MACE-MPA-0+D3(BJ) (machine-learned potential) gives Hg₂Zn₄S₃Se₃ (P3m1) a mean atomic volume of 23.2 Å³ per atom.
HLE17 predicts that AuPO2 (Pm) has a calculated band-gap energy of 1.06 eV.
HSE06 + spin-orbit coupling predicts that BaAu₂SiS₄ (I222) has an intrinsic Seebeck coefficient at 900 K of -139 μV K⁻¹.
r2SCAN meta-GGA gives ScTi2Zn2 (C2/m) a density of 5.33 g cm⁻³.
HSE06 hybrid DFT predicts that Pt₂CuAl (Pmmm) has a min. optical phonon freq. at Γ (imag. as negative) of 89.40 1/cm.
r2SCAN meta-GGA predicts that Pr₃RuO₇ (Amm2) has a b-axis hole effective mass of 8.0 mₑ and a mh* along c of 12 mₑ.
r2SCAN meta-GGA predicts that Zr₄RhCd (P4/mmm) has an ε1 at 633 nm of 2.4 and an absorptive part ε2 of the complex permittivity for 633 nm light of 27.
r2SCAN+rVV10 gives MgZnSe₂ (Pmn2₁) a Mg phonon band center of 257 1/cm, a Zn phonon band center of 144 1/cm and a Se phonon band center of 148 1/cm.